First-principles data

Calculations on a (001)-oriented surface of Cu3Pt2La [#65] (Pt2Cu termination above LaCu2) with DFT (r2SCAN) yield an E_vac − E_F of 4.95 eV. Calculations on AgNiPt2 [#166] with HISS yield a calculated VBM–CBM gap of 0.00 eV.